Formula, Space group, Functional, Result
Ru-Ir compound RuIr, "P-6m2, no. 187", GGA-PBEsol, conventional cell volume (Z = 1) 27.38 Å³
ruthenium titanium silicide Ru2TiSi, "Fm-3m, no. 225", "MACE-MPA-0 (a learned potential that was trained on PBE), at its own relaxed structure and not DFT's", volume of the unit cell 215.4 Å³; number of atoms in the cell 16; volume per atom 13.46 Å³
Hf-Ti-Mo compound HfTiMo2, "P4/mmm, no. 123", r²SCAN, unit cell volume 67.93 Å³; number of atoms in the cell 4
rubidium indium bismuth chloride Rb2InBiCl6, "R3, no. 146", GGA-PBEsol, "conventional cell volume (hexagonal axes, 30 atoms) 1026 Å³; volume per atom 34.19 Å³"
tungsten oxide WO3, "P4/nmm, no. 129", r²SCAN, conventional cell volume (Z = 2) 111.6 Å³
zinc nitride Zn3N2, "P6/mmm, no. 191", r²SCAN, cell volume (5 atoms) 136.2 Å³
strontium tantalum oxide SrTaO3, "P4/mbm, no. 127", r²SCAN+D3(BJ)-ATM, conventional cell volume 129.8 Å³; number of formula units Z 2
Ca2MnGeO6, "P21/c, no. 14", r²SCAN+U, volume of the conventional unit cell 207.2 Å³; number of formula units Z 2
copper selenide CuSe, "F-43m, no. 216", r²SCAN, unit cell volume (Z = 4) 161.1 Å³
Nb5N2, P312, r²SCAN, conventional cell volume 602.3 Å³; number of atoms in the cell 42; volume per atom 14.34 Å³
cobalt aluminum silicide CoAlSi, "P4/nmm, no. 129", GGA-PBEsol, unit-cell volume (Z = 2) 78.12 Å³; volume per atom 13.02 Å³
uranium niobium nitride U4NbN5, "I4/m, no. 87", r²SCAN, volume of the conventional unit cell 274.0 Å³; number of atoms in the cell 20; volume per atom 13.70 Å³
RbCsMgBr4, I4mm, PET-OMat-S (machine-learned potential), unit cell volume (14 atoms) 521.1 Å³; volume per atom 37.22 Å³
Cr6CN3, R3, GGA-PBEsol, conventional cell volume (hexagonal axes) 267.0 Å³; number of formula units Z 3
Sr-Rh-Sn compound Sr2Rh4Sn3, "Cmce, no. 64", r²SCAN, conventional cell volume 745.2 Å³; number of atoms in the cell 36; volume per atom 20.70 Å³
SbGa2AlN4, "P-42m, no. 111", GGA-PBEsol, cell volume V (8 atoms) 102.4 Å³
Hg3FeO3F3, "P1, no. 1", PBE+U, volume of the unit cell 150.8 Å³; number of formula units Z 1; volume per atom 15.08 Å³
K-In compound KIn2, "Imma, no. 74", r²SCAN, volume of the unit cell (Z = 4) 383.2 Å³; volume per atom 31.93 Å³
potassium molybdenum oxide K3Mo10O30, "C2/m, no. 12", MS2, conventional cell volume (86 atoms) 1232 Å³; volume per atom 14.33 Å³
hafnium niobium oxide HfNb3O6, "R-3, no. 148", LDA, "unit cell volume (hexagonal axes, Z = 6) 818.5 Å³; volume per atom 13.64 Å³"
Co-Ni compound Co5Ni2, "C2/m, no. 12", SevenNet-0 (machine-learned potential), unit cell volume 152.7 Å³; number of atoms in the cell 14
strontium titanium antimonide SrTiSb2, "R-3m, no. 166", GGA-PBEsol, volume of the conventional unit cell (hexagonal axes) 326.6 Å³; number of formula units Z 3; volume per atom 27.22 Å³
Pt-Zn compound PtZn3, "I4/mmm, no. 139", r²SCAN, cell volume V (Z = 2) 111.4 Å³
Hf3Fe2Ni, P4/mmm, r²SCAN, volume of the unit cell (6 atoms) 92.50 Å³; volume per atom 15.42 Å³